Formula & Space group & Theory & Result \\
\hline
Ba$_8$Pt$_3$Ag & R$\bar{3}$m & r2SCAN+rVV10 & vertical distance between the top and bottom atoms of a layer 3.33 Å; layer strain upon isolation from the bulk 0.2 %; centre-to-centre layer separation in the crystal 7.33 Å; shortest interatomic distance between layers 4.68 Å \\
C$_{22}$H$_{24}$La$_2$O$_{16}$ & P$\bar{1}$ & r2SCAN+rVV10 & vertical distance between the top and bottom atoms of a layer 12.37 Å; centre-to-centre layer separation in the crystal 9.30 Å; shortest interatomic distance between layers 1.65 Å \\
La$_2$BC & C2/m & r2SCAN+rVV10 & vertical distance between the top and bottom atoms of a layer 3.42 Å; centre-to-centre layer separation in the crystal 6.97 Å; shortest interatomic distance between layers 4.47 Å \\
AuGaI$_2$Br$_2$ & P1 & r2SCAN+rVV10 & vertical distance between the top and bottom atoms of a layer 3.56 Å; centre-to-centre layer separation in the crystal 5.41 Å; shortest interatomic distance between layers 3.44 Å \\
AlS & C2/m & r2SCAN+rVV10 & vertical distance between the top and bottom atoms of a layer 2.92 Å; centre-to-centre layer separation in the crystal 5.11 Å; shortest interatomic distance between layers 3.58 Å \\